DFT results

We ran HSE06 with spin–orbit coupling on holes in PtGeSe4 (C2/m) and found that its Seebeck coefficient at 600 K and a carrier concentration of 1e+18 cm⁻³ is 534 μV/K, its Seebeck coefficient at 600 K and a carrier concentration of 1e+19 cm⁻³ is 337 μV/K, its Seebeck coefficient at 600 K and a carrier concentration of 1e+20 cm⁻³ is 156 μV/K and its Seebeck coefficient at 600 K and a carrier concentration of 1e+21 cm⁻³ is 54 μV/K.
When holes in Tm(OH)2Cl (P21/m) is calculated with r²SCAN with spin–orbit coupling, the Seebeck coefficient at 600 K and a carrier concentration of 1e+18 cm⁻³ is 682 μV/K, the Seebeck coefficient at 600 K and a carrier concentration of 1e+19 cm⁻³ is 484 μV/K, the Seebeck coefficient at 600 K and a carrier concentration of 1e+20 cm⁻³ is 291 μV/K and the Seebeck coefficient at 600 K and a carrier concentration of 1e+21 cm⁻³ is 127 μV/K.
When holes in C6H16N2O10Te2V2 (P-1) is calculated with r²SCAN with spin–orbit coupling, the Seebeck coefficient at 600 K and a carrier concentration of 1e+18 cm⁻³ is 697 μV/K, the Seebeck coefficient at 600 K and a carrier concentration of 1e+19 cm⁻³ is 499 μV/K, the Seebeck coefficient at 600 K and a carrier concentration of 1e+20 cm⁻³ is 301 μV/K and the Seebeck coefficient at 600 K and a carrier concentration of 1e+21 cm⁻³ is 104 μV/K.
We ran r²SCAN with spin–orbit coupling on electrons as charge carriers in Cs2LiAl3F12 (R-3m) and found that its Seebeck coefficient at 600 K and a carrier concentration of 1e+18 cm⁻³ is -495 μV/K, its Seebeck coefficient at 600 K and a carrier concentration of 1e+19 cm⁻³ is -300 μV/K and its Seebeck coefficient at 600 K and a carrier concentration of 1e+20 cm⁻³ is -125 μV/K.
We ran r²SCAN with spin–orbit coupling on holes in Sr6Cu(CN2)2N3 (P21/c) (remark: The undoped crystal's own electrons and holes change the coefficient by 10 μV/K or more up to 10¹⁸ per cm³ at 900 K, and the second set's often at heavier doping and lower temperature too. Those values hang on the gap, and on giving electrons and holes the same relaxation time. r2SCAN usually makes a gap too narrow. HSE06 gives these bands a gap of 2.31 eV; The holes are so heavy that they may hop rather than move in bands, which the calculation assumes) and found that its Seebeck coefficient at 600 K and a carrier concentration of 1e+18 cm⁻³ is 792 μV/K, its Seebeck coefficient at 600 K and a carrier concentration of 1e+19 cm⁻³ is 594 μV/K, its Seebeck coefficient at 600 K and a carrier concentration of 1e+20 cm⁻³ is 395 μV/K and its Seebeck coefficient at 600 K and a carrier concentration of 1e+21 cm⁻³ is 191 μV/K.
When holes in Bi2Ti4O11 (C2/c) is calculated with r²SCAN with spin–orbit coupling, the Seebeck coefficient at 600 K and a carrier concentration of 1e+18 cm⁻³ is 706 μV/K, the Seebeck coefficient at 600 K and a carrier concentration of 1e+19 cm⁻³ is 508 μV/K, the Seebeck coefficient at 600 K and a carrier concentration of 1e+20 cm⁻³ is 310 μV/K and the Seebeck coefficient at 600 K and a carrier concentration of 1e+21 cm⁻³ is 119 μV/K.
When electrons as charge carriers in Pt5InAs (P4/mmm) is calculated with HSE06 with spin–orbit coupling, the Seebeck coefficient at 600 K and a carrier concentration of 1e+18 cm⁻³ is -4 μV/K, the Seebeck coefficient at 600 K and a carrier concentration of 1e+19 cm⁻³ is -4 μV/K, the Seebeck coefficient at 600 K and a carrier concentration of 1e+20 cm⁻³ is -4 μV/K and the Seebeck coefficient at 600 K and a carrier concentration of 1e+21 cm⁻³ is -11 μV/K.
We ran HSE06 with spin–orbit coupling on holes in In2GeS (I-42d) and found that its Seebeck coefficient at 600 K and a carrier concentration of 1e+18 cm⁻³ is 722 μV/K, its Seebeck coefficient at 600 K and a carrier concentration of 1e+19 cm⁻³ is 536 μV/K, its Seebeck coefficient at 600 K and a carrier concentration of 1e+20 cm⁻³ is 341 μV/K and its Seebeck coefficient at 600 K and a carrier concentration of 1e+21 cm⁻³ is 160 μV/K.
We ran HSE06 with spin–orbit coupling on electrons as charge carriers in Ruddlesden-Popper NaYTiO4 (Pbcm) and found that its Seebeck coefficient at 600 K and a carrier concentration of 1e+18 cm⁻³ is -627 μV/K, its Seebeck coefficient at 600 K and a carrier concentration of 1e+19 cm⁻³ is -428 μV/K, its Seebeck coefficient at 600 K and a carrier concentration of 1e+20 cm⁻³ is -231 μV/K and its Seebeck coefficient at 600 K and a carrier concentration of 1e+21 cm⁻³ is -56 μV/K.
When electrons as charge carriers in monoclinic K2SnCl6 is calculated with r²SCAN with spin–orbit coupling, the Seebeck coefficient at 600 K and a carrier concentration of 1e+18 cm⁻³ is -539 μV/K, the Seebeck coefficient at 600 K and a carrier concentration of 1e+19 cm⁻³ is -342 μV/K, the Seebeck coefficient at 600 K and a carrier concentration of 1e+20 cm⁻³ is -162 μV/K and the Seebeck coefficient at 600 K and a carrier concentration of 1e+21 cm⁻³ is -37 μV/K.
We ran HSE06 with spin–orbit coupling on electrons as charge carriers in double perovskite Cs2KScCl6 and found that its Seebeck coefficient at 600 K and a carrier concentration of 1e+18 cm⁻³ is -790 μV/K, its Seebeck coefficient at 600 K and a carrier concentration of 1e+19 cm⁻³ is -592 μV/K, its Seebeck coefficient at 600 K and a carrier concentration of 1e+20 cm⁻³ is -393 μV/K and its Seebeck coefficient at 600 K and a carrier concentration of 1e+21 cm⁻³ is -193 μV/K.
We ran HSE06 with spin–orbit coupling on holes in Sn4TeS3 (Pm) and found that its Seebeck coefficient at 600 K and a carrier concentration of 1e+18 cm⁻³ is 512 μV/K, its Seebeck coefficient at 600 K and a carrier concentration of 1e+19 cm⁻³ is 323 μV/K and its Seebeck coefficient at 600 K and a carrier concentration of 1e+20 cm⁻³ is 127 μV/K.